{"compound": "cubic CsVF3", "system": "H(i)^{×}, 30-atom cell", "method": "DD-r²SCANH", "calculated largest energy gap near the Fermi level [eV]": 5.111, "calculated occupied-unoccupied gap [eV]": 5.111, "total spin moment ms of the cell [μ_B]": 1, "maximum local spin moment [μ_B]": 2.508}
{"compound": "strontium iridium oxide (Sr4IrO6)", "space_group": "R-3c", "system": "Ag(Ir), 1 in 4", "method": "vdW-DF2", "remark": "doubtful: the moment doesn't fit the electron count, so bands are partly filled on this k-mesh", "calculated largest energy gap near the Fermi level [eV]": 2.499, "calculated occupied-unoccupied gap [eV]": 0.000}
{"compound": "MgO8Cl2", "space_group": "P2_1/c", "method": "HSEsol", "calculated largest energy gap near the Fermi level [eV]": 8.135, "calculated occupied-unoccupied gap [eV]": 8.135}
{"compound": "GeSi11", "space_group": "R3", "method": "RS-DDH", "calculated largest energy gap near the Fermi level [eV]": 0.857, "calculated occupied-unoccupied gap [eV]": 0.857}